Computed values

According to r²SCAN+rVV10, rhombohedral PdSrBaSi (R3m, #160) has a layer spacing in the crystal of 8.52 Å and a shortest contact between layers of 5.01 Å.
According to HSE06, orthorhombic Zn3Rb2SiP4 (C222, #21) has a calculated band gap of 1.4 eV.
According to PET-OMat-S (machine-learned potential), tetragonal Co5Ir4(110) surface (I4/mmm, #139) (11.0 Å thick film) has a surface energy of 2.7 J/m².
At the r²SCAN+rVV10 level, orthorhombic PdCs2Sb2(110) surface (Cmcm, #63) (top layer Cs, then Sb and Cs) shows an outer atoms move out from slab middle (Cs) of -0.35 Å.